{"compound": "cristobalite-like boron phosphate", "system": "+3% biaxial strain in the (100) plane, other dimensions held", "method": "GGA-PBEsol", "nearest-neighbor distance averaged over all atoms [Å]": 1.485, "minimum first-shell distance around O [Å]": 1.468, "maximum first-shell bond length around oxygen [Å]": 1.545}
{"compound": "tetragonal double perovskite AuAgCs2Cl6", "method": "r²SCAN", "formation energy from the elements [eV/atom]": -1.33}
{"compound": "palladium dioxide (PdO2)", "space_group": "P6_3mc, hexagonal", "method": "optB86b-vdW", "magnetization M [μB per atom]": 0.00}
{"compound": "LiH3SeO5", "space_group": "Cc", "method": "a learned potential, harmonic, on a structure that the potential relaxed and DFT didn't", "MLIP-predicted lowest ω_opt(Γ) (< 0 if imaginary) [cm^-1]": 30, "ω_max(Γ) (MLIP, no LO-TO splitting) [cm^-1]": 3090, "phonon ω_min over cell-doubling q (ML potential, < 0 if imaginary) [cm^-1]": 21, "imaginary soft-mode frequency from an ML potential (most negative value, 0 if none) [cm^-1]": 0, "MLIP maximum phonon frequency [cm^-1]": 3108, "average phonon frequency from a machine-learning interatomic potential [cm^-1]": 803}
{"compound": "cubic lithium sulfide", "system": "at 5 GPa", "method": "GW (G0W0 from PBE)", "theoretical Eg [eV]": 4.90}
{"compound": "Ti-Ru-Al compound TiRuAl", "space_group": "I4mm, tetragonal", "method": "GGA-PBEsol", "near-Fermi-level density of states (DOS, window half-width ≈ 0.2 eV) [states/eV per atom]": 0.988, "Fermi velocity averaged over the Fermi surface [10⁵ m/s]": 1.891, "spin polarization near the Fermi level [%]": -2.91, "arithmetic mean of the Voigt and Reuss shear moduli [GPa]": 79.71, "modulus of elasticity (Hill average) [GPa]": 207.6, "elastic stiffness coefficient c11 [GPa]": 281.0}
{"compound": "cubic zinc selenide", "system": "-2.4% uniaxial strain along [001]", "method": "Stillinger-Weber (force field)", "total energy per atom referenced to zero strain [meV per atom]": 2.491, "uniaxial tensile stress (negative in compression) [GPa]": -1.446}
{"compound": "BAlN2", "space_group": "P-4m2", "system": "-1.5% biaxial strain in the (001) plane", "method": "r²SCAN", "remark": "doubtful", "orientationally averaged effective hole mass (harmonic average) [m_0]": 0.714}